DFT results

AlS6Ti3 [P-1, triclinic] was studied in r2SCAN, where its magnetic moment per formula unit equals 0.00 μB.
MoNi2Te6 [C2/m, monoclinic] was studied in LDA (remark: not the ground state; doubtful: the cells may differ in a second way, such as a distortion that only some of them made, so their differences needn't come from the stated change), where its net moment per formula unit equals 0.00 μB.
Within LAK, AsCoRh [P-62m, hexagonal] (remark: another spin order may be lower) is found to have a total spin moment of 1.75 μB/formula unit.
Within r2SCAN+rVV10, As7In8Sb [F-43m, cubic] is found to have a total magnetic moment per formula unit of 0.00 μB.
Au7Ru [I4/mmm, tetragonal] was studied in PBEsol, where its total magnetization per formula unit equals 0.00 μB.
Within r2SCAN+rVV10, LiReNiAl3 [P4mm] is found to have a total magnetic moment per formula unit of 0.00 μB.
BaBr3Li [Ama2, orthorhombic] was studied in r2SCAN, where its magnetic moment per formula unit equals 0.00 μB.
Cr2Cs2In2O7 [P-31m, trigonal] was studied in r2SCAN (remark: another spin order may be lower), where its magnetic moment equals 5.99 μB per formula unit.
Cr2LiSe6Ti [P-3m1, trigonal] was studied in r2SCAN+rVV10, where its magnetic moment equals 0.00 μB/formula unit.
K3PaU2As6 [C2/m] was studied in r2SCAN+rVV10, where its total magnetic moment equals 0.00 μB per formula unit.
Within r2SCAN, CIn2OTi6 [Fm-3m, cubic] is found to have a net magnetic moment of 0.00 μB per formula unit.
Within LDA, ZnNiO2 [C2/m] (remark: not the ground state) is found to have a total magnetic moment of 0.00 μB per formula unit.
Within PBE, Ni2Cl3Br [C2/m] (remark: another spin order may be lower) is found to have a net magnetic moment of 4.00 μB/formula unit.
Ir6La4O19 [I23, cubic] was studied in r2SCAN, where its net moment per formula unit equals 2.00 μB.
Within r2SCAN, Hf2MnIr [Fm-3m] is found to have a magnetic moment of 0.00 μB per formula unit.
AgClIr2P2 [P4mm, tetragonal] was studied in r2SCAN, where its net moment per formula unit equals 0.00 μB.
Cl5NaPu [C2/c, monoclinic] was studied in r2SCAN+rVV10, where its total magnetization per formula unit equals 4.00 μB.
Within r2SCAN+U, BaFe4O7 [P63/m, hexagonal] is found to have a total magnetic moment per formula unit of 0.00 μB.
Ni2In-type GaMnPt was studied in LDA, where its magnetic moment equals 3.50 μB per formula unit.
Ta4VGe3 [I4/mcm] was studied in r2SCAN, where its magnetic moment per formula unit equals 0.00 μB.
CrN3NbV [I4mm, tetragonal] was studied in HSE06 (remark: doubtful; another spin order may be lower), where its total magnetic moment equals 1.51 μB per formula unit.
Sr3Fe2O5Br2 [I4/mmm] was studied in PBE+D2 (remark: other calculations of this phase find no net moment), where its net magnetic moment equals 8.01 μB per formula unit.
AlCdSSb [R3m, rhombohedral] was studied in r2SCAN+rVV10, where its magnetic moment equals 0.00 μB/formula unit.
BaNNa3Sr [P3m1, trigonal] was studied in r2SCAN, where its total magnetic moment per formula unit equals 0.00 μB.
Within r2SCAN, MoO6RuSc [C2, monoclinic] (remark: the magnetic order is undecided) is found to have a total magnetic moment of 0.00 μB per formula unit.
HfO4V [Pc, monoclinic] was studied in PBE (remark: another spin order may be lower), where its net magnetic moment equals 1.00 μB per formula unit.
As2In2Te5 [P-3m1, trigonal] was studied in vdW-DF-cx, where its net magnetic moment equals 0.00 μB per formula unit.
B2 FeRh was studied in TM, where its total magnetic moment per formula unit equals 4.25 μB.
In3O2Ra2Sc5 [I4/mmm, tetragonal] was studied in r2SCAN, where its net moment per formula unit equals 0.00 μB.
Within PBEsol+SOC, CuGdMg2 [I4/mmm, tetragonal] is found to have a total magnetic moment of 0.00 μB/formula unit.
CaCu8Ir8O48Sr15 [I-4, tetragonal] was studied in r2SCAN+U, where its magnetic moment per formula unit equals 0.00 μB.
Within PBEsol+SOC, U2Ni3Al [P63/mmc] (remark: doubtful; another spin order may be lower) is found to have a net moment of 1.16 μB/formula unit.